Calculated properties

## tetragonal Ca3AgIn2 [P4/mmm]
r2SCAN meta-GGA results
Drude plasma energy (mean over directions): 5.830 eV
Drude plasma energy (in the basal plane): 5.968 eV
Drude plasma energy (along c): 5.542 eV
resistivity times mean free path, ρλ (mean over directions): 13.01 10⁻¹⁶ Ω m²
resistivity times mean free path, ρλ (in the basal plane): 12.27 10⁻¹⁶ Ω m²
resistivity times mean free path, ρλ (along c): 14.77 10⁻¹⁶ Ω m²

## orthorhombic TiVGe [Pmm2]
r2SCAN meta-GGA results
remark: doubtful
Drude plasma energy (mean over directions): 3.485 eV